{"compound": "SSe3Sn4", "space_group": "Pm-3m, no. 221", "method": "DFT-PBEsol", "volume of the conventional unit cell [Å³]": 205.2, "number of formula units Z": 1, "volume per atom [Å³]": 25.65}
{"compound": "Ba2ClGaO3", "space_group": "P4/nmm, no. 129", "method": "r2SCAN+D3(BJ)", "volume of the conventional unit cell [Å³]": 244.8, "number of formula units Z": 2}
{"compound": "Pt6SeTe3", "space_group": "R3, no. 146", "method": "DFT (r2SCAN)", "volume of the conventional unit cell (hexagonal axes, 30 atoms) [Å³]": 620.2, "volume per atom [Å³]": 20.67}
{"compound": "Al2AsInP2", "space_group": "Imm2, no. 44", "method": "DFT-PBEsol", "volume of the conventional unit cell [Å³]": 272.8, "number of formula units Z": 2}
{"compound": "AlAs7BiGa7", "space_group": "R3m, no. 160", "method": "DFT-PBEsol", "volume of the conventional unit cell (hexagonal axes) [Å³]": 1139, "number of atoms in the cell": 48}
{"compound": "BaMg2P2", "space_group": "P-3m1, no. 164", "method": "r2SCAN+rVV10", "volume of the conventional unit cell [Å³]": 124.5, "number of formula units Z": 1}
{"compound": "BaSr2Cu3O6", "space_group": "P4/mmm", "method": "r2SCAN+U", "volume of the conventional unit cell [Å³]": 180.4, "number of atoms in the cell": 12}
{"compound": "InAsO4", "space_group": "I-4", "method": "hybrid DFT (HSE06)", "volume of the conventional unit cell [Å³]": 238.2, "number of atoms in the cell": 12}
{"compound": "hcp Ru", "space_group": "P63/mmc", "method": "DFT-PBEsol", "volume of the conventional unit cell (2 atoms) [Å³]": 26.61}
{"compound": "Ag5Al3", "space_group": "P3m1, no. 156", "method": "hybrid DFT (HSE06)", "volume of the conventional unit cell [Å³]": 136.6, "number of atoms in the cell": 8}
{"compound": "Nb2O7Tl2", "space_group": "Imma, no. 74", "method": "SCAN", "volume of the conventional unit cell (Z = 4) [Å³]": 599.7}
{"compound": "Ge4MgRh6", "space_group": "P-6m2, no. 187", "method": "DFT (r2SCAN)", "volume of the conventional unit cell (Z = 1) [Å³]": 165.8}
{"compound": "Al2S3Tl", "space_group": "P-3m1, no. 164", "method": "DFT (r2SCAN)", "volume of the conventional unit cell (12 atoms) [Å³]": 278.9, "volume per atom [Å³]": 23.24}
{"compound": "CaLi2Na2P2", "space_group": "R-3m, no. 166", "method": "PET-OMAD-S+D3(BJ) (machine-learned potential)", "volume of the conventional unit cell (hexagonal axes) [Å³]": 376.9, "number of atoms in the cell": 21}
{"compound": "La4Pt3Si", "space_group": "Pmm2, no. 25", "method": "r2SCAN+rVV10", "volume of the conventional unit cell (8 atoms) [Å³]": 202.4}
{"compound": "AgInTe4Zn2", "space_group": "Pm, no. 6", "method": "r2SCAN+rVV10", "volume of the conventional unit cell (8 atoms) [Å³]": 246.2}
{"compound": "CoNb4Si", "space_group": "P4/mcc, no. 124", "method": "DFT (r2SCAN)", "volume of the conventional unit cell (12 atoms) [Å³]": 191.2, "volume per atom [Å³]": 15.93}
{"compound": "Zr6PtBi2", "space_group": "P-62m", "method": "OFR2", "volume of the conventional unit cell (Z = 1) [Å³]": 200.9, "volume per atom [Å³]": 22.32}
{"compound": "ZnS", "space_group": "P3m1", "method": "DFT (r2SCAN)", "volume of the conventional unit cell (20 atoms) [Å³]": 391.4}
{"compound": "Cl4Ge2H2", "space_group": "P21/c, no. 14", "method": "rVV10", "volume of the conventional unit cell [Å³]": 363.8, "number of atoms in the cell": 16, "volume per atom [Å³]": 22.74}
{"compound": "Ba7GeNi", "space_group": "P-6m2, no. 187", "method": "DFT (r2SCAN)", "volume of the conventional unit cell (Z = 1) [Å³]": 469.9}
{"compound": "Ni3Sr2", "space_group": "P-3m1, no. 164", "method": "hybrid DFT (HSE06)", "volume of the conventional unit cell (Z = 1) [Å³]": 125.5}
{"compound": "CaO3Sb", "space_group": "C2/m, no. 12", "method": "SevenNet-l3i5 (machine-learned potential)", "volume of the conventional unit cell (Z = 4) [Å³]": 278.0}
{"compound": "magnesium zirconium trioxide", "space_group": "P4mm, no. 99", "method": "r2SCAN+D3(BJ)", "volume of the conventional unit cell (5 atoms) [Å³]": 69.73}